DFT results

Pd9Si2 (space group Pnma), at 300 K / r2SCAN (remark: metallic, and in good metals electrons carry most of the heat; the lattice part leaves out scattering by electrons, so may be too high) / lattice thermal conductivity κ<sub>L</sub> in the a direction 1.6 W/mK / lattice thermal conductivity along [010] 1.4 W/mK / κ<sub>L</sub> along c 1.2 W/mK
Zr<sub>6</sub>PdTe<sub>2</sub>(10-10) surface (space group No. 189), 13.3 Å film / HSE06 (remark: doubtful: it includes the strain energy of another functional's geometry) / γ<sub>surf</sub> 1.42 J/m^2
AlIn<sub>2</sub>Se<sub>3</sub> (space group No. 1), +1.2% uniaxial strain along [010] / evGW0@r2SCAN / calculated minimum direct energy gap 2.088 eV
HfCoB4 (space group Pbam) / r2SCAN / shear modulus G 186 GPa / elastic modulus 453 GPa / Poisson's ratio (μ) 0.22 / mass density 9.08 g/cm³ / inverse volume compressibility 269 GPa / elastic anisotropy index Aᵁ 0.19
C<sub>25</sub>H<sub>35</sub>NO<sub>4</sub> (space group No. 1) / r2SCAN + SOC / spin splitting of the valence band 0.00 meV / energy separation of the spin-split conduction bands 0.00 meV
BiTeI (bismuth telluroiodide) (space group No. 186) / r2SCAN+rVV10 / basal-plane hole effective mass 0.88 m_e / c-axis hole effective mass 0.90 m_e
MgSnS<sub>3</sub> (space group No. 15) / SCAN (remark: doubtful: it includes the strain energy of another functional's geometry) / E<sub>form</sub> -0.88 eV/atom
Y8RuAu2 (space group C2/m) / r2SCAN / calculated bandgap 0.00 eV
AcInTe<sub>2</sub> (space group No. 166) / r2SCAN+rVV10 / n-type DOS effective mass 1.4 m_e / 300 K effective density of conduction-band states N<sub>C</sub> 4.3e+19 cm^-3 / gap to the next-higher conduction band 0.88 eV / m<sub>h</sub> 0.23 m_e / density of states effective mass of holes 0.22 m_e / effective density of states in the valence band at 300 K 2.5e+18 cm^-3
Heusler TiPd<sub>2</sub>In(110) surface, 9.0 Å film / optB88-vdW / work function Φ 4.44 eV
WNi5Zn4 (space group P4/mmm) / r2SCAN / ⟨V<sub>Bader</sub>⟩(W) 14.3 Å^3 / ⟨V<sub>Bader</sub>⟩(Ni) 11.9 Å^3 / ⟨V<sub>Bader</sub>⟩(Zn) 11.2 Å^3
CsNaCeBr<sub>6</sub> (space group No. 163) / r2SCAN+rVV10 / energy above hull (E<sub>hull</sub>) 52 meV/atom / cohesion energy 3.51 eV/atom / mass density 3.50 g/cm³
YRu4B4 (space group I41/acd) / r2SCAN / Im ε<sub>inter</sub> at ħω = 3 eV 17 / Im ε<sub>inter</sub> at ħω = 5 eV 9.1
Mn2NbAl (space group Fm-3m), (100) surface, ending in 2 Mn over NbAl and, on the other side, ending in NbAl over 2 Mn / r2SCAN / surface energy γ̄ (mean of top and bottom surfaces) 1.96 J/m^2 / directionally averaged mean tensile surface stress f 2.7 N/m
PN<sub>2</sub>Br<sub>5</sub> (space group No. 1) / BEEF-vdW (remark: doubtful) / electron band mass 1.81 m_e
LaTi<sub>6</sub>O<sub>12</sub> (space group No. 12) / r2SCAN / volume per atom 11.5 Å³/atom